Computed values

Formula & Space group & Theory & Anisotropic Eliashberg T$_c$ (r2SCAN) [K] \\
\hline
Ti2WB2C2 & R-3m & anisotropic Eliashberg theory in r2SCAN & 2.4 \\
Tb3Al & Pm-3m & anisotropic Eliashberg theory in r2SCAN & 4.5 \\
Zr$_2$CO & C2/c, No. 15 & anisotropic Eliashberg theory in r2SCAN & 2.9 \\
Hf6Se2S & P-3m1 & anisotropic Eliashberg theory in r2SCAN & 0.0 \\